r²SCAN predicts that Sc3Pt2Zn in P4/mmm has a unit cell volume (Z = 1) of 107.3 Å³.
GGA-PBEsol predicts that Ca3In6BiSb2 in C2/m has a unit cell volume of 630.3 Å³ and a number of formula units Z of 2.
PBE+D3(BJ) predicts that SbNbCl8 in C2/m has a cell volume of 533.3 Å³ and a number of atoms in the cell of 20.
r²SCAN gives Ba4NiAgO8 in Cmmm a volume of the unit cell (Z = 2) of 430.5 Å³.
PET-OMat-S (machine-learned potential) gives CrWMoC2 in R3m a unit-cell volume (hexagonal axes, 15 atoms) of 164.9 Å³ and a volume per atom of 10.99 Å³.
r²SCAN predicts that LaY2Al3O9 in Pnma has a unit cell volume (60 atoms) of 627.6 Å³ and a volume per atom of 10.46 Å³.
r2SCAN+rVV10 predicts that alpha-SnSe has a volume of the conventional unit cell of 217.4 Å³, a number of formula units Z of 4 and a volume per atom of 27.18 Å³.
PET-MAD-S 1.6 (machine-learned potential) gives zinc-blende HgSe a cell volume (Z = 4) of 238.5 Å³ and a volume per atom of 29.81 Å³.
BEEF-vdW gives Cs2BaZn2Te4 in C2/m a cell volume of 751.7 Å³, a number of formula units Z of 2 and a volume per atom of 41.76 Å³.
PET-OMat-S (machine-learned potential) predicts that Mg4CBr4 in I4/mmm has a volume of the unit cell of 364.3 Å³ and a number of formula units Z of 2.
r²SCAN predicts that Ca2Pt3GeSi4 in P-4m2 has a volume of the conventional unit cell of 176.9 Å³ and a number of formula units Z of 1.
MACE-MPA-0 (machine-learned potential) gives In4AuSb2As3 in Imm2 a cell volume V of 620.5 Å³ and a number of atoms in the cell of 20.
r²SCAN gives half-Heusler LiZnP a unit cell volume (Z = 4) of 185.9 Å³.
r²SCAN gives NbCo4Au in F-43m a unit cell volume of 308.9 Å³ and a number of atoms in the cell of 24.
r²SCAN predicts that Ca2PI in R-3m has a volume of the unit cell (hexagonal axes) of 357.0 Å³ and a number of atoms in the cell of 12.
TM predicts that Ti2CoSi2 in P4/mbm has a conventional cell volume (10 atoms) of 135.0 Å³.